DFT results

formula & symmetry & functional & result \\
\hline
C40 tantalum disilicide & #180 & r2SCAN & closest Si–Si contact distance 2.55 Å; minimum tantalum–silicon bond distance d_min 2.60 Å \\
triclinic Ag2Br6ILi & #1 & r²SCAN+rVV10 & minimum lithium–bromine bond distance d_min 2.55 Å; minimum silver–bromine bond distance d_min 2.66 Å; minimum iodine–bromine bond distance d_min 2.68 Å \\
GaS2 & P-1 & r²SCAN+rVV10 & closest S–S contact distance 2.11 Å; minimum gallium–sulfur bond distance d_min 2.20 Å \\
tetragonal Ag4Mg8Sr & #139 & r2SCAN & closest Ag–Ag contact distance 2.84 Å; minimum magnesium–silver bond distance d_min 2.87 Å; minimum strontium–magnesium bond distance d_min 3.45 Å \\
Ca2NiN2 & C2/m & r2SCAN & minimum nickel–nitrogen bond distance d_min 1.84 Å; minimum calcium–nitrogen bond distance d_min 2.31 Å \\
K3HSe & Pm-3m & r²SCAN+rVV10 & minimum potassium–hydrogen bond distance d_min 2.55 Å; minimum potassium–selenium bond distance d_min 3.60 Å \\
tetragonal FeNb2Ni9 & #123 & r2SCAN & minimum iron–nickel bond distance d_min 2.50 Å; closest Ni–Ni contact distance 2.50 Å; minimum niobium–nickel bond distance d_min 2.53 Å \\
tetragonal CaPd5Sn & #123 & r2SCAN & minimum palladium–tin bond distance d_min 2.64 Å; minimum calcium–palladium bond distance d_min 2.90 Å \\
monoclinic AtCaHO & #12 & r2SCAN & minimum oxygen–hydrogen bond distance d_min 0.97 Å; minimum calcium–oxygen bond distance d_min 2.32 Å; minimum hydrogen–astatine bond distance d_min 3.07 Å \\
Sr2CaSbN & P4/mmm & r²SCAN+rVV10 & minimum calcium–nitrogen bond distance d_min 2.43 Å; minimum strontium–nitrogen bond distance d_min 2.58 Å; minimum strontium–antimony bond distance d_min 3.55 Å \\
PuSe & R-3m & r2SCAN & minimum plutonium–selenium bond distance d_min 2.95 Å \\
CdZn3Al8S16 & R3m & r2SCAN & minimum zinc–sulfur bond distance d_min 2.31 Å; minimum aluminum–sulfur bond distance d_min 2.39 Å; minimum cadmium–sulfur bond distance d_min 2.45 Å \\
monoclinic RhS4Sn & #12 & r²SCAN+rVV10 & minimum rhodium–sulfur bond distance d_min 2.36 Å; minimum tin–sulfur bond distance d_min 2.56 Å \\
triclinic Cs2Fe2O9P2 & #2 & r²SCAN+U & minimum phosphorus–oxygen bond distance d_min 1.49 Å; minimum iron–oxygen bond distance d_min 1.79 Å; minimum cesium–oxygen bond distance d_min 3.00 Å \\
Hf2V4Fe3C3 & C2/c & r2SCAN & minimum vanadium–carbon bond distance d_min 1.99 Å; minimum hafnium–carbon bond distance d_min 2.30 Å; closest Fe–Fe contact distance 2.56 Å \\
monoclinic As3Bi4Te & #6 & r²SCAN+rVV10 & minimum bismuth–arsenic bond distance d_min 2.80 Å; minimum bismuth–tellurium bond distance d_min 3.06 Å \\
tetragonal AlSc2Zr & #139 & r2SCAN & closest Sc–Sc contact distance 3.03 Å; minimum zirconium–aluminum bond distance d_min 3.03 Å \\
orthorhombic F5HfRb & #64 & r2SCAN & minimum hafnium–fluorine bond distance d_min 2.00 Å; minimum rubidium–fluorine bond distance d_min 2.78 Å \\
orthorhombic CuIrSc3 & #63 & r2SCAN & minimum scandium–iridium bond distance d_min 2.74 Å; minimum scandium–copper bond distance d_min 2.77 Å \\
C17H15BrO2S & P-1 & r²SCAN+rVV10 & minimum carbon–hydrogen bond distance d_min 1.08 Å; minimum carbon–oxygen bond distance d_min 1.36 Å; closest C–C contact distance 1.38 Å; minimum oxygen–sulfur bond distance d_min 1.49 Å; minimum carbon–bromine bond distance d_min 1.91 Å \\
rhombohedral FePd5 & #155 & r2SCAN & closest Pd–Pd contact distance 2.73 Å; minimum iron–palladium bond distance d_min 2.74 Å \\
orthorhombic FeMg14O16Sr & #47 & r²SCAN+U & minimum iron–oxygen bond distance d_min 1.96 Å; minimum magnesium–oxygen bond distance d_min 1.96 Å; minimum strontium–oxygen bond distance d_min 2.18 Å \\
trigonal BaCl6CrTl & #163 & r²SCAN+U+rVV10 & minimum chromium–chlorine bond distance d_min 2.37 Å; minimum barium–chlorine bond distance d_min 3.08 Å; minimum thallium–chlorine bond distance d_min 3.13 Å \\
FeCl2F2 & Cmmm & r²SCAN+U+rVV10 & minimum iron–fluorine bond distance d_min 1.93 Å; minimum iron–chlorine bond distance d_min 2.40 Å \\